* Pd5Cu2Au5 (space group C2/m, monoclinic): DFT-r2SCAN (remark: metallic, and in good metals electrons carry most of the heat) B/G ratio 3.89, longitudinal sound velocity 3.92 km s⁻¹, transverse wave speed c_T 1.71 km s⁻¹, average sound velocity 1.93 km s⁻¹, T_D 231 K, κ_L,min 0.66 W m⁻¹ K⁻¹